Simulation summary

a learned potential, quasi-harmonic to first order, on a structure that the potential relaxed and DFT didn't gives trigonal K<sub>4</sub>Li<sub>3</sub>As<sub>7</sub>Te<sub>7</sub>O<sub>42</sub> in P3, trigonal a thermal expansion along c at 300 K by a learned potential of 14.7 10⁻⁶/K. a learned potential, quasi-harmonic to first order, on a structure that the potential relaxed and DFT didn't gives TbPd₂SiP in I4mm a thermal expansion along c at 300 K by a learned potential of 9.0 10⁻⁶/K. PET-OMat, quasi-harmonic to first order, on a structure that the potential relaxed and DFT didn't gives tetragonal Sm<sub>2</sub>ThAlC in P4/mmm, tetragonal a thermal expansion along c at 300 K by a learned potential of -4.6 10⁻⁶/K. a learned potential, quasi-harmonic to first order, on a structure that the potential relaxed and DFT didn't gives Zr5Si3N in P63/mcm a thermal expansion along c at 300 K by a learned potential of 13.5 10⁻⁶/K. a learned potential, quasi-harmonic to first order, on a structure that the potential relaxed and DFT didn't gives hexagonal LuNiAs in P-62m, hexagonal a thermal expansion along c at 300 K by a learned potential of 9.9 10⁻⁶/K. a learned potential, quasi-harmonic to first order, on a structure that the potential relaxed and DFT didn't predicts that hexagonal Hf<sub>2</sub>Zr<sub>3</sub>Rh<sub>3</sub>N in P6<sub>3</sub>/mcm, hexagonal has a thermal expansion along c at 300 K by a learned potential of 14.3 10⁻⁶/K. a learned potential, quasi-harmonic to first order, on a structure that the potential relaxed and DFT didn't gives NdNi₄As₃ in P4/mmm a thermal expansion along c at 300 K by a learned potential of 9.6 10⁻⁶/K.